With r²SCAN, we obtain for Rh2CoSb in No. 139 a mean interband ε2 from 800 to 2500 nm of 16.
Calculations on Rb3Cd2Br3Cl4 in No. 71 with r2SCAN+rVV10 yield a field gradient Vzz (Cd) of -2.20 ×10²¹ V/m² and a field gradient's asymmetry (Cd) of 0.86.
Calculations on Ti3Ni2Pd2P4 in No. 6 with r²SCAN yield an interband ε2 (0.5 eV) of 23, an interband ε2 (0.75 eV) of 37, an interband ε2 (1 eV) of 38, an interband ε2 (1.25 eV) of 34, an interband ε2 (1.5 eV) of 27 and an interband ε2 (2 eV) of 21.
Calculations on PNO in P32 with GGA-PBEsol yield a volume of 11.3 Å³ per atom.
Calculations on LiNi2P2 in No. 139 with r²SCAN yield a states at the Fermi level per eV per atom of its element (Ni 3d) of 0.69 and a states at the Fermi level per eV per atom of its element (P 3p) of 0.39.
Calculations on Ag2HgSe2 in No. 12 with r²SCAN yield an electronic permittivity by r2SCAN of 8.19.
With r2SCAN+U, we obtain for SrCaMnWO6 in No. 216 a Neel temperature of 16 K, a mean field temperature of 28 K, a Curie Weiss temperature of -93 K, a magnon bandwidth of 6.3 meV, a fastest magnon speed of 4.4 km/s and a slowest magnon speed of 1.9 km/s.
Calculations on the Sn self-interstitial in Sn3GeO8 in No. 71 with DD-RSH-CAM (remark: further charges may be stable) yield a transition level above valence band (+4/+2) of 2.73 eV, a transition level below conduction band (+4/+2) of 1.47 eV, a transition level above valence band (+2/+1) of 4.12 eV, a transition level below conduction band (+2/+1) of 0.08 eV, a transition level above valence band (+1/0) of 4.18 eV and a transition level below conduction band (+1/0) of 0.02 eV.
With r2SCAN+rVV10, we obtain for Ag (110)/HoAuSn (110), coincidence cell 2 a shortest distance across of 2.69 Å and an interface dipole of 0.185 eV.
With HSE06, we obtain for InGa4As5 in No. 44 a calculated band gap of 1.08 eV. In the lab, Ga0.8In0.2As (alloy, F-43m) shows a band gap of 1.13 eV (film, 300 K, direct; epitaxial single crystal on (100) GaAs, n = 1e17-1e18 cm-3, electroreflectance).
With r²SCAN, we obtain for TiNi2Si2Bi in No. 31 a density of 7.27 g/cm³, an energy above competing phases of 98 meV/atom, a cohesive energy of 4.77 eV/atom and a states at Fermi level of 0.36 per eV per atom.
Calculations on Bi10O12(SeO4)3 in C2 with r²SCAN yield a mean electron mass of 0.86 electron masses.
Calculations on HfMnC in No. 189 with r²SCAN yield a shear modulus of 179 GPa, a Young's modulus of 440 GPa, a Poisson ratio of 0.23, a density of 12.2 g/cm³, a hydrostatic bulk modulus of 271 GPa and a universal anisotropy index of 0.07.
Calculations on Cs3NdAc2Te6 in No. 12 with HSE06 (remark: 4f levels left out) yield a calculated least direct gap of 2.65 eV, a calculated band gap with spin-orbit coupling of 2.02 eV and a calculated least direct gap with spin-orbit coupling of 2.47 eV.
With r2SCAN with HSE06 band edges, we obtain for a Cd-on-Na antisite defect in Na4CdU3N8 in No. 166 (site 3a at 0 0 0) a zero phonon line (hole capture at charge 0) of 1.42 eV, a relaxation energy (hole capture at charge 0) of 0.19 eV, an emission peak if radiative (hole capture at charge 0) of 1.23 eV and an emission width at 300 K (hole capture at charge 0) of 0.23 eV.
Calculations on Ba2SrIn2 in No. 12 with r²SCAN yield a reflectance (450 nm) of 43 %, a reflectance (550 nm) of 47 %, a reflectance (633 nm) of 50 % and a reflectance (650 nm) of 50 %.
Calculations on Ba3Pd4Bi2Sb2 in No. 164 with r2SCAN+rVV10 yield a nearest neighbours (Pd–Bi) of 2.64 Å, a nearest neighbours (Pd–Sb) of 2.66 Å, a nearest neighbours (Ba–Pd) of 3.50 Å and a nearest neighbours (Ba–Sb) of 3.50 Å.
Calculations on Y6AlTe3Se2 in C2/m with r2SCAN+rVV10 yield a mean Bader charge (Y) of 1.62 e, a mean Bader charge (Al) of -1.99 e, a mean Bader charge (Te) of -1.47 e and a mean Bader charge (Se) of -1.67 e.
Calculations on C13H14BrNO3S in No. 2 with r2SCAN+rVV10 yield an electron density of states mass of 4.1 m_e, an effective density of conduction states at 300 K of 2.1e+20 per cm³, a distance to the next conduction band of 0.04 eV, a hole mass of 6.1 m_e, a hole density of states mass of 9.0 m_e and an effective density of valence states at 300 K of 6.8e+20 per cm³.
With r²SCAN, we obtain for Ca2MgZn in No. 63 a reflectance (450 nm) of 64 %, a reflectance (550 nm) of 69 %, a reflectance (633 nm) of 73 % and a reflectance (650 nm) of 74 %.
Calculations on hafnium tetrachloride (HfCl4) in No. 13 (-2% biaxial strain in the (001) plane) with rev-vdW-DF2 yield a mean electron mass of 2.39 electron masses.
With r²SCAN, we obtain for the (10-12) surface plane of Ti3SiN2 in No. 194 a surface energy of 2.02 J/m².
Calculations on W2NbMo5 in No. 12 with MACE-MPA-0 (machine-learned potential) yield a bulk modulus of 312 GPa.
With r²SCAN, we obtain for the (011) surface of TlCaPb2SnV3O12 in P-1 a surface energy of 0.28 J/m².